We ran PBEsol+DMFT on RbIn2TiCl6 in R3 and found that its theoretical energy band gap is 0.7 eV. When RbNaAg2Br4 in I222, orthorhombic is calculated with HSE, the theoretical E_g^dir is 3.55 eV and the theoretical energy gap including spin-orbit interaction is 2.54 eV. We ran HSE06 with spin–orbit coupling on hole transport in Bi3InS6 in Cmc21, orthorhombic and found that its maximum power factor per unit relaxation time (PF/τ) at 300 K is 25 ×10¹⁰ W/(m K² s), its maximum power factor per unit relaxation time (PF/τ) at 600 K is 35 ×10¹⁰ W/(m K² s) and its maximum power factor per unit relaxation time (PF/τ) at 900 K is 41 ×10¹⁰ W/(m K² s). We ran r²SCAN+rVV10 on C4H10Cl4O2W in Cc, monoclinic and found that its net magnetization is 0.1 μB/atom. We ran r²SCAN on Mg2MoRu in P4mm, tetragonal and found that its unscreened Drude plasma energy is 3.29 eV, its lowest principal unscreened plasma frequency is 1.60 eV, its lowest plasmon energy is 14.62 eV, its percentage of solar radiation absorbed by an opaque slab is 44 %, its fraction of daylight transmitted by a 10-nm-thick film is 14 % and its hyperbolic window width is 0.12 eV. When the (100) surface of InF2 in C2/c (ending in half a plane of In over F, from the bulk band edges) is calculated with r²SCAN, the surface electron affinity (EA) is 3.6 eV. We ran PET-OMat-S+D3(BJ) (machine-learned potential) on InGaAl2Sb4 in P-42m, tetragonal (remark: without LO-TO splitting) and found that its highest Γ-point phonon frequency is 316 cm⁻¹. When cubic RbClO4 in F-43m, cubic is calculated with r²SCAN shifted to the HSE06 gap, the long-wavelength refractive index is 1.51, the electronic dielectric constant is 2.27, the n at 589 nm is 1.52, the Abbe number is 77, the direct optical absorption onset E_onset at 1 μm⁻¹ is 8.93 eV and the theoretical absorption onset relative to the band gap is 1.70 eV. In the lab, RbClO4 (orthorhombic) shows a refractive index of 1.4701 (at 589 nm, single value). We ran r²SCAN+rVV10 on Cs6Au2BrCl3 in C2/m, monoclinic and found that its V_zz(Br) is 0.54 ×10²¹ V/m², its asymmetry parameter η of the Br EFG tensor is 0.53, its size of the Br NMR quadrupolar coupling C_Q is 4.03 MHz and its position of the highest-frequency peak in the bromine NQR spectrum is 2.11 MHz. When YAg3Ti4O12 in Im-3, cubic is calculated with r²SCAN, the Ag magnetic moment is 0.31 μ_B and the O magnetic moment is 0.09 μ_B. We ran r²SCAN on amorphous Hf0.56Ta0.39Si0.05O2.195 (remark: a learned potential made the glass) and found that its dielectric constant κ (static) is 17.256. We ran r²SCAN on Ta6VW5 in Immm, orthorhombic and found that its V_zz(V) is 0.33 ×10²¹ V/m², its asymmetry parameter η of the V EFG tensor is 0.59, its size of the V NMR quadrupolar coupling C_Q is 0.413 MHz and its position of the highest-frequency peak in the vanadium NQR spectrum is 0.085 MHz. We ran r²SCAN on Ca2ScNi7P3 in I-4m2, tetragonal and found that its E_form is -0.7 eV per atom. When InGa3S4 in Cm, monoclinic is calculated with HSE06+D3(BJ) (remark: doubtful: it includes the strain energy of another functional's geometry), the energy of mixing ΔE_mix (reference states: GaS and InS, both in space group R-3m) is 19.77 meV per atom. When YNbAl in P4/nmm, tetragonal is calculated with r²SCAN, the reflectance dip wavelength is 440 nm and the reflectivity at the dip is 48 %. When a D0a NbPt3(100) slab (slab: large) is calculated with RPBE, the O adsorption energy (RPBE) is -0.65 eV.